Calculated properties

Formula	Space group	Method	Result
CuCs2Br2Cl2	Cmce	r²SCAN+U+rVV10	Cu–Cl nearest-neighbor distance 2.26 Å; Cu–Br nearest-neighbor distance 2.51 Å; Cs–Cl nearest-neighbor distance 3.49 Å
GaMg2NaS4	I-42m	DFT (r2SCAN)	Ga–S nearest-neighbor distance 2.28 Å; Mg–S nearest-neighbor distance 2.46 Å; Na–S nearest-neighbor distance 2.71 Å